Computed values

compound & symmetry & method & result \\
\hline
Al1 B6 Nb2 & P6/mmm & r2SCAN+rVV10 & cell volume (Z = 1) 81.03 Å³; volume per atom 9.004 Å³ \\
C8H10N14O4 & P-1 & r2SCAN+D4 & cell volume 349.2 Å³; number of atoms in the cell 36 \\